r2SCAN+rVV10 predicts that SrCe2Se4 (I-42d, no. 122) has a mean atomic volume of 26.5 Å³/atom. r2SCAN+rVV10 gives AgTaS3 (P2_1/m, no. 11) an Ag 4d PDOS per atom integrated over occupied states of 9.8, an occupied Ag 4d band center relative to the valence band maximum of -3.92 eV, a Ta 5d PDOS per atom integrated over occupied states of 3.6, a S 3p PDOS per atom integrated over occupied states of 4.5 and an occupied S 3p band center relative to the valence band maximum of -3.28 eV. r2SCAN+U predicts that Ba2YCr2F11 (P3_2, no. 145) has a Ba 5p PDOS per atom integrated over occupied states of 5.9, an occupied Ba 5p band center relative to the valence band maximum of -12.33 eV, an Y 4d PDOS per atom integrated over occupied states of 1.0, an occupied Y 4d band center relative to the valence band maximum of -5.97 eV, a Cr 3d PDOS per atom integrated over occupied states of 4.3 and an occupied Cr 3d band center relative to the valence band maximum of -1.44 eV. DFT (r2SCAN) predicts that Er3Ag3Ga8 (Immm, no. 71) has a small-sphere absorption in water over the 400–700 nm range of 10 μm²/μm³ and a small-sphere absorption in water over the 700–1350 nm range of 3.6 μm²/μm³. DFT (r2SCAN) predicts that Pr3NbO4Cl6 (P6_3/m, no. 176) has a theoretical density of 4.64 g/cc. DFT (r2SCAN) gives MgAg6Sb (P4/mmm, no. 123) a free-carrier plasma energy without interband screening of 6.24 eV, a minimum unscreened plasma energy over polarizations of 6.18 eV, a first (lowest) plasmon energy of 8.88 eV, a localized surface plasmon resonance quality factor −ε1/ε2 at 633 nm of 0.91, an opaque-surface solar absorptance α_sol of 27 % and a visible transmittance T_vis at a film thickness of 10 nm of 29 %. DFT (r2SCAN) gives Y6SnS4 (Cmcm, no. 63) a reflectance (λ = 450 nm) of 39 %, a reflectance (λ = 550 nm) of 40 %, a reflectance (λ = 633 nm) of 51 % and a reflectance (λ = 650 nm) of 54 %. r2SCAN+SOC gives Ba3TeS2 (P-3m1) an intrinsic thermopower at 900 K of -645 μV K⁻¹. r2SCAN+rVV10 predicts that BiSiTe3 (P-31m, no. 162) (temp. 600 K) has a frequency ω at which the normalized cumulative κL reaches 50% of 24 cm-1 and a frequency ω at which the normalized cumulative κL reaches 90% of 59 cm-1. r2SCAN with HSE06 band edges predicts that the Sr self-interstitial in orthorhombic perovskite SrZrO3 (Pnma, no. 62) (in the growth limit that most favours this defect) (remark: further charges may be stable) has a formation energy at the VBM for charge state +2 of -3.72 eV. DFT (PBEsol) gives Al5N2As3 (R3m, no. 160) a softest optical mode frequency at q = 0 (negative if unstable) of 49.10 cm-1. DFT (r2SCAN) predicts that Sc2Ir4GaSi3 (P-4m2, no. 115) has a DOS(EF) (with SOC) of 0.52 per eV per atom.